Crystal & Space group & Theory & Result \\
\hline
Co1 F6 K2 Li1 & No. 71 & r²SCAN+U & E above hull 0.0 meV/atom; mass density 3.42 g cm⁻³ \\
H3 I1 S1 & No. 160 & r²SCAN+rVV10 & E above hull 0.0 meV/atom; cohesive energy (E$_{coh}$) 2.45 eV/atom; mass density 3.07 g cm⁻³; E$_{form}$ (SOC) -0.140 eV/atom \\
Ca2 P2 S6 & No. 12 & r²SCAN+rVV10 & E above hull 78 meV/atom; cohesive energy (E$_{coh}$) 4.18 eV/atom; mass density 2.29 g cm⁻³ \\
Au1 C2 Li1 & No. 187 & DFT (r2SCAN) & E above hull 450 meV/atom; cohesive energy (E$_{coh}$) 4.87 eV/atom; mass density 5.86 g cm⁻³; E$_{form}$ (SOC) 0.183 eV/atom \\